Computed values

Zr₂Ru₃PdSi₃ (Amm2)
functional: optPBE-vdW
density of states within about 0.2 eV of the Fermi level: 0.684 states/eV per atom

B₃N₂As (P3m1), pressurized to 4 GPa
functional: HSE06 hybrid DFT
density of states within about 0.2 eV of the Fermi level: 0.059 states/eV per atom

Hf₃VC₄ (Pm-3m)
functional: LAK
density of states within about 0.2 eV of the Fermi level: 0.291 states/eV per atom

CoPt₅Ni₄ (P4/mmm), (110) surface plane, 3.8 Å thin film
functional: r2SCAN meta-GGA
density of states within about 0.2 eV of the Fermi level: 0.998 states/eV per atom
spin polarisation near the Fermi level: -67.16 %
largest spin moment on one atom: 2.333 μB